[r2SCAN+rVV10] Cd1 Se3 Zn2 (#9): electrons per atom (filled shells, Cd 4d) = 10, band centre from the valence band top (filled shells, Cd 4d) = -7.97 eV, electrons per atom (filled shells, Zn 3d) = 10, band centre from the valence band top (filled shells, Zn 3d) = -6.36 eV, electrons per atom (filled shells, Se 4p) = 5.2, band centre from the valence band top (filled shells, Se 4p) = -2.36 eV
[r²SCAN] Na3CrN3 (Cmc21): mean Bader basin volume (Na) = 9.0 Å³, mean Bader basin volume (Cr) = 8.0 Å³, mean Bader basin volume (N) = 20.3 Å³
[r²SCAN] Ag1 Ba4 O8 Zr1 (#65): density of states within about 0.4 eV of the Fermi level = 0.154 states/eV per atom
[r2SCAN with HSE06 band edges] O-form P₂O₅, interstitial Cu atom (Cuᵢ), at the allowed chemical potentials that minimize its formation energy: formation energy with Fermi level in mid gap = 1.45 eV